{"compound": "SrLaFeN2", "space_group": "P4/nmm", "method": "r²SCAN", "cell volume (10 atoms) [Å³]": 181.7}
{"compound": "AlMnLa2Se6", "space_group": "No. 123", "method": "PBEsol", "conventional cell volume (Z = 1) [Å³]": 228.2, "volume per atom [Å³]": 22.82}
{"compound": "CuSr2Sb2O8", "space_group": "No. 12", "method": "r²SCAN+U", "conventional cell volume [Å³]": 371.3, "number of formula units Z": 2}
{"compound": "Ga6RhLa", "space_group": "No. 123", "method": "r²SCAN", "cell volume [Å³]": 149.7, "number of formula units Z": 1}
{"compound": "ordered Hg0.5Cd0.5Te", "space_group": "No. 160", "method": "vdW-DF3-opt2", "cell volume (hexagonal axes, 12 atoms) [Å³]": 423.5, "volume per atom [Å³]": 35.29}
{"compound": "RuFeZrHf", "space_group": "No. 216", "method": "r²SCAN", "volume of the conventional unit cell (16 atoms) [Å³]": 264.3}
{"compound": "Ge3SSeTe", "space_group": "No. 8", "method": "PET-OMAD-S (machine-learned potential)", "conventional cell volume [Å³]": 272.1, "number of formula units Z": 2}
{"compound": "SnMo2S3Se3", "space_group": "No. 156", "method": "r²SCAN+rVV10", "unit cell volume (9 atoms) [Å³]": 188.6}
{"compound": "ZnMg3Si2O8", "space_group": "No. 8", "method": "SevenNet-0+D3(BJ) (machine-learned potential)", "volume of the unit cell (28 atoms) [Å³]": 244.5}
{"compound": "TiMg4N4", "space_group": "No. 2", "method": "r²SCAN", "cell volume V (Z = 2) [Å³]": 213.7}
{"compound": "ErSmTl2Se4", "space_group": "No. 10", "method": "r²SCAN+rVV10", "unit cell volume (8 atoms) [Å³]": 229.9, "volume per atom [Å³]": 28.74}
{"compound": "schiavinatoite (NbBO4)", "method": "r²SCAN+rVV10", "unit cell volume (Z = 4) [Å³]": 211.7, "volume per atom [Å³]": 8.820}